At the DFT-HSE06 level, LuScO3 (space group Cmcm) shows a unit cell volume (20 atoms) of 230.8 Å³.